K₃Mn₂O₈ (No. 166) / r²SCAN+U / calculated density: 2.95 g/cm3 / total density of states (TDOS) at EF: 0.29 per eV per atom
scheelite-type NaTcO₄ / r2SCAN / calculated density: 3.74 g/cm3 / energy relative to competing phases: -143 meV per atom / cohesive energy per atom: 4.89 eV/atom
LiCu2Ga (Fm-3m) / r2SCAN / calculated density: 6.87 g/cm3 / cohesive energy per atom: 3.24 eV/atom / total density of states (TDOS) at EF: 0.26 per eV per atom
Na₂MnO₄ (No. 227) / r2SCAN / calculated density: 3.21 g/cm3 / energy relative to competing phases: 29 meV per atom / cohesive energy per atom: 4.10 eV/atom / total density of states (TDOS) at EF: 0.22 per eV per atom
RaPd₂As₂ (No. 139) / r2SCAN / calculated density: 8.27 g/cm3 / cohesive energy per atom: 3.83 eV/atom / total density of states (TDOS) at EF: 0.639 per eV per atom
perovskite KZnF3 (Pm-3m) / r2SCAN / calculated density: 4.05 g/cm3 / energy relative to competing phases: -23 meV per atom / cohesive energy per atom: 3.83 eV/atom [lab value: density 4.024 g/cm³ (cubic perovskite, 295 K, X-ray density)]
Cs₂Co₂O₅ (No. 155) / r²SCAN+U / calculated density: 3.85 g/cm3 / energy relative to competing phases: 87 meV per atom
InSnCl₃ (No. 148) / optB86b-vdW / calculated density: 3.71 g/cm3 / energy relative to competing phases: 34 meV per atom
SnSb (P-3m1) / vdW-DF-cx / calculated density: 6.07 g/cm3 / energy relative to competing phases: 76 meV per atom / total density of states (TDOS) at EF: 0.17 per eV per atom [lab value: SnSb (B1, Fm-3m): density 6.94 g/cm³]
Gd₂OsO₇ (No. 51) / r2SCAN / calculated density: 6.34 g/cm3 / energy relative to competing phases: 20 meV per atom / cohesive energy per atom: 5.97 eV/atom
Ti₆Pt₂B (No. 189) / PBE / calculated density: 8.19 g/cm3 / energy relative to competing phases: 181 meV per atom / cohesive energy per atom: 6.00 eV/atom / total density of states (TDOS) at EF: 1.36 per eV per atom
Rb₄GeSe₄ (No. 137) / PBE / calculated density: 3.54 g/cm3 / energy relative to competing phases: -16 meV per atom / cohesive energy per atom: 2.92 eV/atom
ZrNF (No. 14) / r2SCAN / calculated density: 5.43 g/cm3 / energy relative to competing phases: -100 meV per atom / cohesive energy per atom: 6.62 eV/atom
La₂Zn (No. 62) / r2SCAN / calculated density: 6.45 g/cm3 / cohesive energy per atom: 3.35 eV/atom / total density of states (TDOS) at EF: 0.645 per eV per atom
Nb₂B₂H (No. 59), spin polarization neglected / r2SCAN / calculated density: 7.10 g/cm3 / cohesive energy per atom: 6.15 eV/atom / total density of states (TDOS) at EF: 0.35 per eV per atom
GdCoP (No. 109) / r2SCAN / calculated density: 7.96 g/cm3 / energy relative to competing phases: 151 meV per atom / cohesive energy per atom: 5.09 eV/atom / total density of states (TDOS) at EF: 0.60 per eV per atom
Re₇CoN₂ (No. 12) / r2SCAN / calculated density: 18.51 g/cm3 / energy relative to competing phases: 36 meV per atom / cohesive energy per atom: 6.76 eV/atom / total density of states (TDOS) at EF: 0.32 per eV per atom
Gd₃ONSe₂ (No. 12) / r2SCAN / calculated density: 7.30 g/cm3 / energy relative to competing phases: 1 meV per atom / cohesive energy per atom: 6.04 eV/atom
Ba₂Pd₆Sb (No. 12) / r2SCAN / calculated density: 8.94 g/cm3 / energy relative to competing phases: 75 meV per atom / cohesive energy per atom: 4.03 eV/atom / total density of states (TDOS) at EF: 0.60 per eV per atom
HfBeB (No. 194) / r2SCAN / calculated density: 9.78 g/cm3 / cohesive energy per atom: 6.10 eV/atom / total density of states (TDOS) at EF: 0.32 per eV per atom
CsPaO3 (Fd-3m) / r²SCAN+rVV10 / calculated density: 6.90 g/cm3 / cohesive energy per atom: 6.58 eV/atom
Mg3Pd13Sb2 (P4/mmm) / r2SCAN / calculated density: 9.51 g/cm3 / energy relative to competing phases: 9 meV per atom / cohesive energy per atom: 4.02 eV/atom / total density of states (TDOS) at EF: 0.50 per eV per atom
Pd₂F₅ (No. 20) / r2SCAN / calculated density: 5.57 g/cm3 / energy relative to competing phases: 32 meV per atom / cohesive energy per atom: 3.22 eV/atom
MgS₃ (No. 113) / r2SCAN / calculated density: 1.65 g/cm3 / energy relative to competing phases: 210 meV per atom / cohesive energy per atom: 3.27 eV/atom